BiCuTeSe (space group R3m), temperature: 300, bands: hse06 | derived from Boltzmann transport at a constant relaxation time (r2SCAN's bands fitted to HSE06's, with spin-orbit coupling), and from Boltzmann transport with scattering in proportion to the density of states (r2SCAN's bands fitted to HSE06's, with spin-orbit coupling) | Seebeck coefficient without doping at 300 K on which both models agree: -102 μV/K